First-principles data

According to r2SCAN+rVV10, ZnGa₂Te₂Se₂ (#1) (temperature: 600 K) has a κ_L along a in a single 100 nm grain of 1.8 W/m-K, a κ_L ∥ b (within one 100 nm grain) of 1.9 W/m-K and a lattice thermal conductivity along the c axis within a single 100 nm grain of 2.3 W/m-K.

According to PBEsol + spin-orbit coupling, VWMo6 (P4/mmm) has an unscreened plasma frequency of 6.7 eV, a ⟨v_F²⟩^(1/2) of 0.71 ×10⁶ m/s, a Fermi-level density of states g(E_F) summed over spin of 0.51 per eV per atom, an electron–phonon mass-enhancement parameter λ of 0.31, a transport electron-phonon coupling constant of 0.31 and a λ_tr-weighted median phonon energy of 26 meV.

According to DFT-r2SCAN, CaYIn (#194) has a ΔH_f of -0.51 eV atom⁻¹.

According to r2SCAN+rVV10 with HSE06 band edges, the La₂SiO₅(100)/AgTcO₄(112) heterointerface has a VBO (film relative to the substrate) of -0.418 eV and a CBO (film relative to the substrate) of 3.31 eV.

At the a dielectric-dependent hybrid + spin-orbit coupling level, the β-Al₀.₂₅Ga₁.₇₅O₃/β-Al₀.₂₅In₀.₂₅Ga₁.₅O₃ interface, pseudomorphic on β-Al₀.₂₅In₀.₂₅Ga₁.₅O₃(−201) shows a CBO (second layer relative to the first layer) of -0.009 eV, a calculated band gap E_g of the first layer of 5.054 eV and a calculated band gap E_g of the second layer of 4.949 eV.

According to DFT-r2SCAN, AuGaSn (#129) has a ΔH_f of -0.11 eV atom⁻¹.

According to DFT-PBEsol, a nanosheet of InGa₂TeSe₂ (remark: doubtful) has an IP of 5.16 eV.

According to DFT-r2SCAN, Sr₂Hg₂InGa₅ (#5) has a density ρ of 7.429 g/cc, an average nearest-neighbor distance of 2.795 Å, a cell length a of 6.327 Å, a cell parameter along the b axis of 11.61 Å, a unit-cell edge length c of 6.327 Å and a cell angle beta (conventional cell) of 90.38 degrees.

At the DFT-r2SCAN level, NbCoNiAl (#216) (+2% [111] uniaxial strain) (remark: without LO-TO splitting) shows a highest Γ-point phonon frequency of 312 1/cm.

According to DFT-r2SCAN, a slab cut parallel to the (100) plane of Ca₆GaAl (approximately 13 Å in thickness, {110}-oriented in the parent tetragonal frame, indium in place of the outermost aluminum) has a calculated VBM–CBM gap of 0.00 eV.

According to DFT-HSE06, Asᵢ in SrMg₂As₂ (#164) (remark: further charges may be stable) has a (3+/2+) CTL above the VBM of 0.27 eV, a (3+/2+) CTL below the CBM of 1.68 eV, a (2+/+) CTL above the VBM of 0.39 eV, a (2+/+) CTL below the CBM of 1.56 eV, a (+/0) CTL above the VBM of 1.03 eV and a (+/0) CTL below the CBM of 0.92 eV.

At the r2SCAN+rVV10 level, an As₂Te₃(100)/BaO(100) junction shows a work of separation W_sep of 0.290 J/m², a smallest cross-interface atomic separation of 2.34 Å and an interface dipole of 1.46 eV.